Mo4GaC2As (space group P-6m2), in the V4GaC2As lattice by hybrid DFT (HSE06) → near-Fermi-level density of states (DOS, window half-width ≈ 0.2 eV) 0.465 states/eV per atom
Ba4SnP (space group P4/mmm) by HSE12+SOC → near-Fermi-level density of states (DOS, window half-width ≈ 0.2 eV) 0.463 states/eV per atom
Pd5GeP (space group P4/mmm), on the lattice of Pd5SnP by DFT (PBEsol) → near-Fermi-level density of states (DOS, window half-width ≈ 0.2 eV) 0.462 states/eV per atom, Voigt–Reuss–Hill shear modulus 44.07 GPa, polycrystalline Young's modulus (Hill) 120.2 GPa, elastic stiffness coefficient c11 199.9 GPa, elastic stiffness coefficient c12 147.8 GPa, elastic stiffness coefficient c13 104.1 GPa
Zr6Si2Al (space group P-62m), on the lattice of Zr6Ga2Al by r²SCAN-L → near-Fermi-level density of states (DOS, window half-width ≈ 0.2 eV) 1.025 states/eV per atom
ZrGe (zirconium monogermanide) (space group Fm-3m) by SCAN → near-Fermi-level density of states (DOS, window half-width ≈ 0.2 eV) 0.229 states/eV per atom, average Fermi velocity 4.844 10⁵ m/s
NbPt2S2Se4 (space group P3m1) by r²SCAN+D3(BJ) → near-Fermi-level density of states (DOS, window half-width ≈ 0.2 eV) 0.293 states/eV per atom
VCr7 (space group I4/mmm), under 6 GPa pressure by optB88-vdW → near-Fermi-level density of states (DOS, window half-width ≈ 0.2 eV) 0.625 states/eV per atom
TiPtSi (space group P63mc) by DFT (r2SCAN) → near-Fermi-level density of states (DOS, window half-width ≈ 0.2 eV) 0.313 states/eV per atom, energy relative to the F-43m phase 62.56 meV per atom